r²SCAN+U run on Sr6Mn2RuO12 (space group #12) finished: unit cell volume (42 atoms) = 562.8 Å³
BEEF-vdW run on Sc2Pd9Ga (space group #123) finished: cell volume V (12 atoms) = 193.4 Å³
r2SCAN meta-GGA run on Cd4MnS5 (space group #160) finished: volume of the conventional unit cell (hexagonal axes, 30 atoms) = 738.3 Å³, volume per atom = 24.61 Å³
MACE-MPA-0 (machine-learned potential) run on SnGe2SiS8 (space group #81) finished: cell volume = 309.0 Å³, number of formula units Z = 1
PET-MAD-S 1.6 (machine-learned potential) run on TaWSi4 (space group #12) finished: cell volume V (Z = 2) = 165.8 Å³
r2SCAN meta-GGA run on KNa5AlAs3 (space group #14) finished: unit-cell volume (40 atoms) = 1010 Å³
r2SCAN meta-GGA run on Zn3GeO (space group Pm-3m) finished: cell volume V = 71.91 Å³, number of formula units Z = 1
DFT (PBEsol) run on BaCaSnBiO6 (space group #216) finished: cell volume (Z = 4) = 597.6 Å³, volume per atom = 14.94 Å³
PET-OMat-S (machine-learned potential) run on LaMg2Ge2 (space group #164) finished: unit cell volume = 126.9 Å³, number of atoms in the cell = 5, volume per atom = 25.38 Å³
r2SCAN meta-GGA run on rocksalt YN finished: unit-cell volume (8 atoms) = 117.4 Å³
r²SCAN+rVV10 run on Cs2LiAlAsP (space group #12) finished: volume of the conventional unit cell (24 atoms) = 660.7 Å³
DFT-LDA run on ScAlCO (space group P63mc) finished: cell volume V = 89.55 Å³, number of atoms in the cell = 8
HSE06 hybrid DFT run on CaBe2P2 (space group P-3m1) finished: unit-cell volume = 79.70 Å³, number of atoms in the cell = 5
PBE+U run on Li8MnO6 (space group #148) finished: cell volume (hexagonal axes, 45 atoms) = 371.7 Å³
SevenNet-0 (machine-learned potential) run on MgAg5Al4 (space group P4/mmm) finished: unit cell volume = 174.0 Å³, number of formula units Z = 1
r2SCAN meta-GGA run on YAu3Zn9 (space group #12) finished: unit cell volume (Z = 2) = 424.8 Å³
DFT (PBE) run on TaNbO4 (space group #65) finished: volume of the conventional unit cell = 144.0 Å³, number of formula units Z = 2
DFT-LDA run on ScRhGa5 (space group #123) finished: unit cell volume = 112.3 Å³, number of formula units Z = 1
r²SCAN+rVV10 run on Ca2AgCl5 (space group #8) finished: volume of the conventional unit cell = 419.2 Å³, number of formula units Z = 2
MACE-MPA-0 (machine-learned potential) run on WMoCAl (space group #156) finished: volume of the unit cell (4 atoms) = 52.55 Å³
r2SCAN meta-GGA run on Rh4IrZn (space group #47) finished: unit-cell volume (Z = 1) = 82.50 Å³
PET-OMAD-S (machine-learned potential) run on ZrAuZn4 (space group #191) finished: volume of the conventional unit cell (6 atoms) = 93.55 Å³, volume per atom = 15.59 Å³
DFT (PBEsol) run on Sr2SO (space group P4/mmm) finished: volume of the conventional unit cell = 89.16 Å³, number of atoms in the cell = 4
HSE06 hybrid DFT run on VZnCd2In3 (space group C2/m) finished: unit cell volume (Z = 2) = 296.5 Å³
CHGNet 0.3.0 (machine-learned potential) run on FePt (space group C2/m) finished: unit cell volume (Z = 4) = 109.4 Å³
HSE06 hybrid DFT run on LiSrSb (space group #62) finished: unit cell volume = 328.4 Å³, number of atoms in the cell = 12, volume per atom = 27.37 Å³
r2SCAN meta-GGA run on YPt3P (space group #99) finished: unit-cell volume (Z = 1) = 86.74 Å³, volume per atom = 17.35 Å³
r²SCAN+rVV10 run on Cu2O(SeO4) (space group C2/m) finished: unit-cell volume (Z = 4) = 396.2 Å³
SevenNet-0 (machine-learned potential) run on silver subfluoride (Ag2F) (space group #164) finished: volume of the conventional unit cell (3 atoms) = 46.79 Å³, volume per atom = 15.60 Å³
WC run on Ag2PbCl4 (space group #12) finished: unit-cell volume = 369.1 Å³, number of atoms in the cell = 14, volume per atom = 26.37 Å³
r2SCAN meta-GGA run on LaMg3Zn (space group #11) finished: volume of the unit cell (10 atoms) = 246.6 Å³
r²SCAN+SOC run on Zr3GeO8 (space group #47) finished: unit cell volume = 144.7 Å³, number of formula units Z = 1, volume per atom = 12.06 Å³